[r²SCAN] tetragonal Ti2Ni2Ag (P4/mbm): N_3d(EF) of Ti in states/(eV·Ti atom) = 1.30, N_3d(EF) of Ni in states/(eV·Ni atom) = 0.39, N_4d(EF) of Ag in states/(eV·Ag atom) = 0.15
[r²SCAN] tetragonal YCoCuGe2 (I-4m2): N_4d(EF) of Y in states/(eV·Y atom) = 0.39, N_3d(EF) of Co in states/(eV·Co atom) = 0.49, N_3d(EF) of Cu in states/(eV·Cu atom) = 0.073, N_4s(EF) of Ge in states/(eV·Ge atom) = 0.021, N_4p(EF) of Ge in states/(eV·Ge atom) = 0.19
[r²SCAN] BaCoRhAs2 (I-4m2): N_5d(EF) of Ba in states/(eV·Ba atom) = 0.48, N_3d(EF) of Co in states/(eV·Co atom) = 0.65, N_4d(EF) of Rh in states/(eV·Rh atom) = 0.51, N_4s(EF) of As in states/(eV·As atom) = 0.022, N_4p(EF) of As in states/(eV·As atom) = 0.35
[r²SCAN] La3RhPdPtSn3 (P-6): N_5p(EF) of Sn in states/(eV·Sn atom) = 0.27
[r²SCAN] orthorhombic YAgAs2 (Pnma): N_4d(EF) of Y in states/(eV·Y atom) = 0.085, N_4d(EF) of Ag in states/(eV·Ag atom) = 0.032, N_4s(EF) of As in states/(eV·As atom) = 0.012, N_4p(EF) of As in states/(eV·As atom) = 0.16
[r²SCAN] hexagonal ScPt5 (P-62m): N_3d(EF) of Sc in states/(eV·Sc atom) = 0.17, N_5d(EF) of Pt in states/(eV·Pt atom) = 0.93
[r²SCAN] tetragonal AuGaAl (P42/mmc): N_5d(EF) of Au in states/(eV·Au atom) = 0.060, N_4s(EF) of Ga in states/(eV·Ga atom) = 0.043, N_4p(EF) of Ga in states/(eV·Ga atom) = 0.34, N_3p(EF) of Al in states/(eV·Al atom) = 0.28
[r²SCAN] tetragonal CaPtSn3 (I4mm): N_3d(EF) of Ca in states/(eV·Ca atom) = 0.15, N_5d(EF) of Pt in states/(eV·Pt atom) = 0.17, N_5s(EF) of Sn in states/(eV·Sn atom) = 0.047, N_5p(EF) of Sn in states/(eV·Sn atom) = 0.28
[r²SCAN] monoclinic Ti2V2Mo (C2/m): N_3d(EF) of Ti in states/(eV·Ti atom) = 1.16, N_3d(EF) of V in states/(eV·V atom) = 1.23, N_4d(EF) of Mo in states/(eV·Mo atom) = 0.60
[r²SCAN] tetragonal BaNiPdSn2 (I-4m2): N_5d(EF) of Ba in states/(eV·Ba atom) = 0.60, N_3d(EF) of Ni in states/(eV·Ni atom) = 0.84, N_4d(EF) of Pd in states/(eV·Pd atom) = 0.30, N_5s(EF) of Sn in states/(eV·Sn atom) = 0.057, N_5p(EF) of Sn in states/(eV·Sn atom) = 0.63
[r²SCAN] tetragonal CaPdAlGe2 (I-4m2): N_3d(EF) of Ca in states/(eV·Ca atom) = 0.18, N_4d(EF) of Pd in states/(eV·Pd atom) = 0.18, N_3p(EF) of Al in states/(eV·Al atom) = 0.074, N_4s(EF) of Ge in states/(eV·Ge atom) = 0.027, N_4p(EF) of Ge in states/(eV·Ge atom) = 0.23
[r²SCAN] cubic Mn3CoSi (P213): N_3d(EF) of Mn in states/(eV·Mn atom) = 0.48, N_3d(EF) of Co in states/(eV·Co atom) = 0.52, N_3p(EF) of Si in states/(eV·Si atom) = 0.16
[r²SCAN] monoclinic Sr5Sn4 (C2/m): N_4d(EF) of Sr in states/(eV·Sr atom) = 0.27, N_5s(EF) of Sn in states/(eV·Sn atom) = 0.020, N_5p(EF) of Sn in states/(eV·Sn atom) = 0.18
[r²SCAN] hexagonal Nb2Mn3Ni (P63/mmc): N_4d(EF) of Nb in states/(eV·Nb atom) = 1.37, N_3d(EF) of Mn in states/(eV·Mn atom) = 0.60, N_3d(EF) of Ni in states/(eV·Ni atom) = 0.50
[r²SCAN] Ba6IrAg2Au (P21/c): N_5d(EF) of Ba in states/(eV·Ba atom) = 0.59, N_5d(EF) of Ir in states/(eV·Ir atom) = 0.13, N_4d(EF) of Ag in states/(eV·Ag atom) = 0.014, N_5d(EF) of Au in states/(eV·Au atom) = 0.020
[r²SCAN] tetragonal Mg3Zn2Sn (P4/mmm): N_3d(EF) of Zn in states/(eV·Zn atom) = 0.006, N_5s(EF) of Sn in states/(eV·Sn atom) = 0.067, N_5p(EF) of Sn in states/(eV·Sn atom) = 0.42
[r²SCAN+rVV10] monoclinic Ba4GaBr3 (P2/c): N_5d(EF) of Ba in states/(eV·Ba atom) = 0.61, N_4s(EF) of Ga in states/(eV·Ga atom) = 0.006, N_4p(EF) of Ga in states/(eV·Ga atom) = 1.15, N_4p(EF) of Br in states/(eV·Br atom) = 0.024
[r²SCAN] orthorhombic Y6Ru5Cu (Cmmm): N_4d(EF) of Y in states/(eV·Y atom) = 0.39, N_4d(EF) of Ru in states/(eV·Ru atom) = 0.46, N_3d(EF) of Cu in states/(eV·Cu atom) = 0.11
[r²SCAN] orthorhombic Ca3Pd2Zn9 (Immm): N_3d(EF) of Ca in states/(eV·Ca atom) = 0.57, N_4d(EF) of Pd in states/(eV·Pd atom) = 0.17, N_3d(EF) of Zn in states/(eV·Zn atom) = 0.007
[r²SCAN] B2 SrCd: N_4d(EF) of Sr in states/(eV·Sr atom) = 0.78, N_4d(EF) of Cd in states/(eV·Cd atom) = 0.006
[r²SCAN] monoclinic Ta3Mo7 (C2/m): N_5d(EF) of Ta in states/(eV·Ta atom) = 0.29, N_4d(EF) of Mo in states/(eV·Mo atom) = 0.41
[r²SCAN] rhombohedral Th2Co17: N_6d(EF) of Th in states/(eV·Th atom) = 0.43, N_5f(EF) of Th in states/(eV·Th atom) = 0.27, N_3d(EF) of Co in states/(eV·Co atom) = 0.95
[r²SCAN+rVV10] monoclinic Ba2PdAs2 (C2/m): N_5d(EF) of Ba in states/(eV·Ba atom) = 0.23, N_4d(EF) of Pd in states/(eV·Pd atom) = 0.52, N_4s(EF) of As in states/(eV·As atom) = 0.013, N_4p(EF) of As in states/(eV·As atom) = 0.62
[r²SCAN] Pd8Se (I4/mmm): N_4d(EF) of Pd in states/(eV·Pd atom) = 1.32, N_4p(EF) of Se in states/(eV·Se atom) = 0.65